[PET-OMAD-S (machine-learned potential)] InAlPAs [No. 156]: volume of the unit cell (4 atoms) = 96.46 Å³
[HSE] MgHgTeSe [No. 8]: volume of the unit cell = 494.7 Å³, number of atoms in the cell = 16, volume per atom = 30.92 Å³